formula	symmetry	functional	isochoric heat capacity C$_V$ at T = 50 K [J/(mol K)]	isochoric heat capacity C$_V$ at T = 100 K [J/(mol K)]	isochoric heat capacity C$_V$ at T = 200 K [J/(mol K)]	isochoric heat capacity C$_V$ at T = 298 K [J/(mol K)]	isochoric heat capacity C$_V$ at T = 600 K [J/(mol K)]	isochoric heat capacity C$_V$ at T = 1000 K [J/(mol K)]
stannite-type CuZn$_2$InS$_4$	-	r2SCAN	53.6	108.0	163.2	181.6	194.4	197.6
orthorhombic rubidium monofluorophosphate (Rb$_2$PO$_3$F)	No. 62	r2SCAN	59.5	89.6	116.2	133.0	157.5	167.3
orthorhombic UVO$_5$	No. 57	r2SCAN+U	21.0	58.1	109.2	134.4	161.0	169.4
monoclinic Na$_3$Y$_2$ScSe$_6$	No. 12	r2SCAN+rVV10	96	209	271	286	296	298
CuNi2TeO6	P1	r2SCAN+U	21	70	148	190	231	243
hexagonal Sc$_3$InN$_2$	No. 194	r2SCAN	18.6	52.2	100.8	123.0	142.2	147.0
orthorhombic Cu$_3$NbTe$_2$S$_2$	No. 35	r2SCAN	64.0	125.6	172.0	185.6	196.0	198.4
cubic CuZnCr$_4$S$_8$	No. 216	r2SCAN	49	153	270	309	339	346
orthorhombic Mn(N$_2$H$_4$)(SO$_4$)	No. 56	r2SCAN	31	72	120	152	211	247
LiSmP4O12	C2/c	r2SCAN	41	110	214	281	380	419
rhombohedral ZnPtF$_6$	No. 148	r2SCAN	32.8	80.0	136.8	163.2	188.8	195.2
monoclinic silver indium tungstate (AgInW$_2$O$_8$)	No. 13	r2SCAN	49	108	184	226	275	289
BaCr2As2	I4/mmm	r2SCAN	45.5	85.0	111.5	118.5	123.0	124.0
monoclinic Ag$_2$InGaTe$_2$Se$_2$	No. 5	r2SCAN+rVV10	94.4	152.0	184.8	192.8	197.6	199.2
triclinic Mg$_2$ScMoO$_6$	No. 1	r2SCAN+U	13	59	143	187	230	242
triclinic Cu$_4$P$_3$Se$_4$	No. 2	r2SCAN	92	166	229	251	268	272